| formula | symmetry | theory | result |
|---|---|---|---|
| Ba2SrY3Ag3Ga3 | Imm2 | SevenNet-0 (machine-learned potential) | cell volume 677.7 Å³; number of atoms in the cell 24; volume per atom 28.24 Å³ |
| Mo2Sn3Pb | Fmm2, #42 | PBEsol | cell volume V (24 atoms) 498.8 Å³ |